Formula	Space group	Functional	Result
Al₂Pd	P-62m, #189	DFT-r2SCAN	cell volume 134.7 Å³; number of atoms in the cell 9; volume per atom 14.97 Å³
NiAg	P4/mmm, #123	EAM (force field)	unit-cell volume 29.09 Å³; number of atoms in the cell 2
Cd₃SnSTe₃	P3m1, #156	DFT-HSE06	unit cell volume (8 atoms) 272.4 Å³; volume per atom 34.05 Å³
Gd2PtB10	Pbam	PBE+U	unit cell volume (Z = 2) 273.0 Å³
Rb₂CsI₂Br	I4/mmm, #139	r2SCAN+rVV10	cell volume V (12 atoms) 577.3 Å³; volume per atom 48.11 Å³
rocksalt lanthanum nitride	-	PBE+D3	volume of the unit cell (8 atoms) 148.1 Å³
GeWTe₃	P-1, #2	r2SCAN+rVV10	unit-cell volume (Z = 12) 1662 Å³
InKS₂	C2/c, #15	HSEsol	volume of the unit cell (64 atoms) 1768 Å³
Nb₄TiN₁₄	Cmmm, #65	DFT-r2SCAN	unit-cell volume (Z = 2) 491.0 Å³
AgSrF₄	C2/m, #12	DFT-r2SCAN	unit cell volume (Z = 2) 185.9 Å³
Sn2GeSi5	P1	DFT-PBE	volume of the conventional unit cell 391.0 Å³; number of atoms in the cell 16; volume per atom 24.44 Å³
europium thiosilicate	P2₁, #4	r2SCAN+rVV10	cell volume V 324.8 Å³; number of formula units Z 2; volume per atom 23.20 Å³
W2Zr2Se7Te	P3m1	rev-vdW-DF2	unit-cell volume 280.0 Å³; number of formula units Z 1
AuTa₂	Fmmm, #69	DFT-r2SCAN	unit-cell volume (12 atoms) 211.3 Å³; volume per atom 17.61 Å³
Ta5NbN3	Cm	DFT-PBEsol	conventional cell volume (Z = 2) 236.3 Å³; volume per atom 13.13 Å³
Al₂In₂As₃P	Amm2, #38	DFT (LDA)	conventional cell volume 386.1 Å³; number of formula units Z 2